Simulation summary

BaAgP (space group P2$_{1}$3) was studied in r2SCAN+rVV10 shifted to the HSE06 gap, where its refractive index extrapolated to infinite wavelength equals 3.24, its high-frequency dielectric constant equals 10.5, its index of refraction n for 589 nm light equals 3.37, its E$_{onset}$ (direct absorption, α = 1/μm) equals 1.75 eV, its computed absorption onset relative to the band gap equals 0.29 eV and its E$_{onset}$ (direct absorption, α = 10/μm) equals 1.79 eV.
a ZnIn$_{2}$SnO$_{6}$(111) slab (space group Ibca) was studied in DFT-r2SCAN, where its surface energy per unit area equals 1.01 J m-2.
C$_{10}$H$_{4}$O$_{4}$Pb (space group P$\bar{1}$) was studied in r2SCAN+rVV10, where its effective mass of holes at an angle of 17° to [10$\bar{1}$] equals 5.7 mₑ, its effective mass of holes at an angle of 22° to [101] equals 7.8 mₑ and its hole effective mass at 9° from the normal to the ac plane equals 28 mₑ.
Within DFT-r2SCAN, Sc2Au3Zn (space group P-3m1) is found to have a L* of 75, an a* value of 8, a b* value of 9 and a CIELAB chroma C* of 12.